At the MACE-MPA-0 (machine-learned potential) level, BaF<sub>6</sub>NaNi (C2) (remark: doubtful) shows a conventional cell volume of 304.8 Å³, a number of formula units Z of 2 and a volume per atom of 16.94 Å³.

According to r²SCAN+rVV10, Al<sub>2</sub>O<sub>6</sub>SbTl (P-3) has a unit cell volume (Z = 2) of 271.6 Å³.